trigonal SiO<sub>2</sub>(10-10) on top of orthorhombic BaSiN<sub>2</sub>(010)
functional: r2SCAN+rVV10
shortest distance across: 2.53 Å

P-3m1 PtSe2(0001) on Pm-3m Ca3PN(110)
functional: r2SCAN+rVV10
shortest distance across: 2.86 Å
interface dipole: 2.77 eV

P63/mmc PdTe(0001) on P42/nmc HfO2(101)
functional: r2SCAN+rVV10
shortest distance across: 2.15 Å

Fm-3m Al(100) on I23 Bi12SiO20(110), fit 2
functional: r2SCAN+rVV10
shortest distance across: 1.75 Å
interface dipole: 0.608 eV

cubic CoSi(100) on top of cubic SnF<sub>3</sub>(100)
functional: r2SCAN+rVV10
shortest distance across: 1.95 Å
interface dipole: -0.96 eV

hexagonal WC(10-10) on top of cubic GaSb(100)
functional: r2SCAN+rVV10
shortest distance across: 2.19 Å

tetragonal FeGa<sub>3</sub>(001) on top of cubic ZnGa<sub>2</sub>O<sub>4</sub>(100)
functional: r2SCAN+rVV10
shortest distance across: 1.97 Å
interface dipole: -0.990 eV

body-centered cubic Li(110) on top of rhombohedral Bi<sub>2</sub>Te<sub>3</sub>(0001)
functional: r2SCAN+rVV10
shortest distance across: 2.64 Å
interface dipole: -1.18 eV

I41md NbAs(001) on I41/a AgTcO4(001)
functional: r2SCAN+rVV10
shortest distance across: 2.01 Å
interface dipole: -1.10 eV

fcc Ni(100) on top of cubic NaCl(100)
functional: r2SCAN+rVV10
shortest distance across: 2.77 Å
interface dipole: 2.12 eV

cubic CoSi<sub>2</sub>(110) on top of orthorhombic Sb<sub>2</sub>S<sub>3</sub>(101)
functional: r2SCAN+rVV10
shortest distance across: 2.14 Å
interface dipole: -0.55 eV

hexagonal C(0001) on top of trigonal SnS<sub>2</sub>(0001)
functional: r2SCAN+rVV10
shortest distance across: 3.41 Å
interface dipole: -1.04 eV